Ga5InAs5Sb (P3m1, trigonal) was studied in r²SCAN, where its lowest q = 0 optical phonon frequency ν_opt (minus sign if imaginary) equals 33.78 cm⁻¹. Al3ZnSc2 (R-3m, rhombohedral) (+0.75% biaxial strain in the (0001) plane) was studied in HSE06, where its lowest q = 0 optical phonon frequency ν_opt (minus sign if imaginary) equals 117.3 cm⁻¹.